First-principles data

Task: estimate the r2SCAN result for PdAu6Zn2 in C2/m.
Answer: C$_{46}$ 7.2 GPa

Q: What does r2SCAN+rVV10 give for Hg$_{3}$Cs$_{2}$S$_{4}$ in Ibam, #72?
A: The C$_{44}$ is 16.1 GPa, the C$_{55}$ is 9.3 GPa and the C$_{66}$ is 17.9 GPa.

Task: estimate the r2SCAN+rVV10 result for Ba$_{2}$Te$_{3}$O$_{8}$ in C2/c, #15.
Answer: C$_{11}$ 44.8 GPa, C$_{12}$ 14.1 GPa, C$_{13}$ 7.1 GPa, C$_{22}$ 13.9 GPa, C$_{23}$ 8.8 GPa and C$_{33}$ 36.6 GPa

Task: estimate the r2SCAN+rVV10 result for BiB$_{4}$O$_{9}$H$_{3}$ in P-1, #2.
Answer: C$_{45}$ -1.3 GPa, C$_{46}$ -8.0 GPa and C$_{56}$ 19.9 GPa

Task: estimate the r2SCAN result for K$_{2}$B$_{2}$S$_{7}$ in C2/c, #15.
Answer: C$_{44}$ 9.9 GPa, C$_{55}$ 23.2 GPa, C$_{66}$ 5.2 GPa, C$_{15}$ 17.1 GPa, C$_{25}$ 1.1 GPa and C$_{35}$ 13.2 GPa

Task: estimate the r2SCAN result for V$_{2}$AgLiO$_{4}$F$_{4}$ in P2/c, #13.
Answer: C$_{46}$ -0.5 GPa

Task: estimate the r2SCAN+rVV10 result for AuBaF in Cmcm, #63 (remark: elastically unstable).
Answer: C$_{11}$ 68.1 GPa, C$_{12}$ 33.6 GPa, C$_{13}$ 31.4 GPa, C$_{22}$ 47.2 GPa, C$_{23}$ 47.3 GPa and C$_{33}$ 85.5 GPa

Task: estimate the r2SCAN result for ScSi$_{2}$ in Cmcm, #63.
Answer: C$_{44}$ 89.5 GPa, C$_{55}$ 110 GPa and C$_{66}$ 82.8 GPa

Q: What does r2SCAN give for Bi$_{2}$SrF$_{8}$ in C2/m, #12 (remark: elastically unstable)?
A: The C$_{46}$ is 7.3 GPa.

Q: What does r2SCAN give for Zn$_{2}$Au$_{6}$Ca in P6/mmm, #191?
A: The C$_{11}$ is 135 GPa, the C$_{12}$ is 84.1 GPa, the C$_{13}$ is 67.4 GPa, the C$_{33}$ is 150 GPa and the C$_{44}$ is 17.4 GPa.

Task: estimate the r2SCAN result for AuPtNb in Cmcm, #63.
Answer: C$_{11}$ 383 GPa, C$_{12}$ 166 GPa, C$_{13}$ 118 GPa, C$_{22}$ 344 GPa, C$_{23}$ 154 GPa and C$_{33}$ 394 GPa

Q: What does r2SCAN give for Y6Cu11O24 in P-1?
A: The C$_{45}$ is 7.5 GPa, the C$_{46}$ is 1.4 GPa and the C$_{56}$ is -11.1 GPa.

Task: estimate the r2SCAN+rVV10 result for orthorhombic CuYSrTe₃ in Cmcm.
Answer: C$_{44}$ 0.5 GPa, C$_{55}$ 25.3 GPa and C$_{66}$ 34.7 GPa

Task: estimate the r2SCAN result for scheelite-type HfSiO$_{4}$ in I4$_{1}$/a, #88.
Answer: C$_{11}$ 474 GPa, C$_{12}$ 200 GPa, C$_{13}$ 160 GPa, C$_{33}$ 356 GPa, C$_{44}$ 105 GPa and C$_{66}$ 158 GPa

Task: estimate the r2SCAN result for Au$_{3}$Pd$_{2}$La in P6/mmm, #191.
Answer: C$_{11}$ 195 GPa, C$_{12}$ 109 GPa, C$_{13}$ 89.5 GPa, C$_{33}$ 223 GPa and C$_{44}$ 39.5 GPa

Task: estimate the r2SCAN result for Ag$_{5}$Se$_{2}$F$_{2}$ in C2/m, #12.
Answer: C$_{46}$ 2.0 GPa